r2SCAN gives AuIn₈Sn₂ (No. 12) a plasma energy of 6.30 eV, a root mean square (RMS) electron velocity on the Fermi surface of 9.89 ×10⁵ m/s, an electrical resistivity times electron MFP of 13.1 ×10⁻¹⁶ Ω m², a lowest free-carrier plasma energy of 5.29 eV, a highest plasma frequency ω_p in any direction of 7.11 eV and a ρλ along the most favorable axis of 10.5 ×10⁻¹⁶ Ω m².
r2SCAN gives Mg2ZnAl (Cm) a plasma energy of 8.25 eV, a root mean square (RMS) electron velocity on the Fermi surface of 11.6 ×10⁵ m/s, an electrical resistivity times electron MFP of 8.83 ×10⁻¹⁶ Ω m², a lowest free-carrier plasma energy of 7.51 eV, a highest plasma frequency ω_p in any direction of 9.01 eV and a ρλ along the most favorable axis of 7.65 ×10⁻¹⁶ Ω m².
r2SCAN gives ZrTi5Rh6 (Cmmm) a plasma energy of 4.16 eV, a root mean square (RMS) electron velocity on the Fermi surface of 3.50 ×10⁵ m/s, an electrical resistivity times electron MFP of 11.9 ×10⁻¹⁶ Ω m², a lowest free-carrier plasma energy of 3.73 eV, a highest plasma frequency ω_p in any direction of 4.69 eV and a ρλ along the most favorable axis of 8.24 ×10⁻¹⁶ Ω m².
r2SCAN predicts that HfZrBiAs (No. 164) has a plasma energy of 2.31 eV, a root mean square (RMS) electron velocity on the Fermi surface of 4.18 ×10⁵ m/s, an electrical resistivity times electron MFP of 43.1 ×10⁻¹⁶ Ω m², a lowest free-carrier plasma energy of 2.02 eV, a highest plasma frequency ω_p in any direction of 2.44 eV and a ρλ along the most favorable axis of 38.1 ×10⁻¹⁶ Ω m².
r2SCAN gives Sr2Mg3Au4Al (P-4m2) a plasma energy of 4.37 eV, a root mean square (RMS) electron velocity on the Fermi surface of 6.34 ×10⁵ m/s, an electrical resistivity times electron MFP of 17.3 ×10⁻¹⁶ Ω m², a lowest free-carrier plasma energy of 3.42 eV, a highest plasma frequency ω_p in any direction of 4.77 eV and a ρλ along the most favorable axis of 14.6 ×10⁻¹⁶ Ω m².
r2SCAN predicts that CaZrZn (No. 139) has a plasma energy of 3.10 eV, a root mean square (RMS) electron velocity on the Fermi surface of 3.65 ×10⁵ m/s, an electrical resistivity times electron MFP of 20.8 ×10⁻¹⁶ Ω m², a lowest free-carrier plasma energy of 1.38 eV, a highest plasma frequency ω_p in any direction of 3.67 eV and a ρλ along the most favorable axis of 15.0 ×10⁻¹⁶ Ω m².
r2SCAN predicts that Ru₃GaGe₂ (No. 123) has a plasma energy of 6.24 eV, a root mean square (RMS) electron velocity on the Fermi surface of 9.07 ×10⁵ m/s, an electrical resistivity times electron MFP of 11.8 ×10⁻¹⁶ Ω m², a lowest free-carrier plasma energy of 5.69 eV, a highest plasma frequency ω_p in any direction of 6.49 eV and a ρλ along the most favorable axis of 10.9 ×10⁻¹⁶ Ω m².
r2SCAN+rVV10 predicts that Rb₄CaCe₃S₈ (No. 166) has a plasma energy of 0.11 eV, a root mean square (RMS) electron velocity on the Fermi surface of 0.10 ×10⁵ m/s, an electrical resistivity times electron MFP of 533 ×10⁻¹⁶ Ω m², a lowest free-carrier plasma energy of 0.02 eV, a highest plasma frequency ω_p in any direction of 0.13 eV and a ρλ along the most favorable axis of 365 ×10⁻¹⁶ Ω m².